crystal & space group & method & result \\
\hline
Ga4Cr2O9 & P-3c1 & r2SCAN+U shifted to the HSE06 gap & n$_∞$ 2.01; ε$_∞$ 4.05; refractive index at 589 nm 2.05; Δn(λ → ∞) 0.019; optical birefringence at 589 nm 0.020; Abbe's number 39 \\
H$_6$IrPbTl & P3m1, trigonal & r2SCAN shifted to the HSE06 gap & n$_∞$ 2.57; ε$_∞$ 6.63; refractive index at 589 nm 2.79; Δn(λ → ∞) 0.183; optical birefringence at 589 nm 0.197; Abbe's number 7.8 \\
Ag$_2$Cl$_6$KSc & R3, rhombohedral & r2SCAN+rVV10 shifted to the HSE06 gap & n$_∞$ 1.82; ε$_∞$ 3.32; refractive index at 589 nm 1.86; Δn(λ → ∞) 0.003; optical birefringence at 589 nm 0.003; Abbe's number 28 \\
As$_4$Sr$_5$ & Cmce, orthorhombic & r2SCAN+rVV10 shifted to the HSE06 gap & n$_∞$ 2.82; ε$_∞$ 7.96; refractive index at 589 nm 3.16; Δn(λ → ∞) 0.044; optical birefringence at 589 nm 0.146; direct optical absorption onset E$_{onset}$ at 1 μm⁻¹ 1.48 eV \\